Simulation summary

compound, space group, method, result
LaO₄V, "I4₁/a, #88", r2SCAN, volume of the conventional unit cell 323.0 Å³; number of formula units Z 4
AlAu₂GaGe₂Se₈, "C2, #5", r2SCAN, volume of the conventional unit cell (28 atoms) 699.0 Å³
GeHfSe₈SiZr, "I4̄, #82", PBE, volume of the conventional unit cell 550.5 Å³; number of formula units Z 2; volume per atom 22.94 Å³
Ag₃Pt, "Pm3̄m, #221", PBEsol, volume of the conventional unit cell 64.37 Å³; number of formula units Z 1
MoReSe₄, "Cm, #8", r2SCAN+D3(BJ), volume of the conventional unit cell (12 atoms) 244.1 Å³
InO₄W, "P2₁/c, #14", PBEsol, volume of the conventional unit cell 145.0 Å³; number of atoms in the cell 12; volume per atom 12.08 Å³
Ga₃O₇V, "R3m, #160", r2SCAN, volume of the conventional unit cell (hexagonal axes) 391.7 Å³; number of atoms in the cell 33; volume per atom 11.87 Å³
CSbTi₂, "R3̄m, #166", MS1, volume of the conventional unit cell (hexagonal axes) 181.6 Å³; number of formula units Z 3
FeB, I41/amd, r2SCAN, volume of the conventional unit cell 130.7 Å³; number of atoms in the cell 16
CoNi₅Ti₆, "C2/m, #12", r2SCAN, volume of the conventional unit cell 320.9 Å³; number of atoms in the cell 24; volume per atom 13.37 Å³
DyLi₃S₆Sm₂, "C2/m, #12", r2SCAN, volume of the conventional unit cell (Z = 2) 506.4 Å³
CaCl₄CsLi, "P2₁/m, #11", r2SCAN+rVV10, volume of the conventional unit cell (Z = 2) 380.8 Å³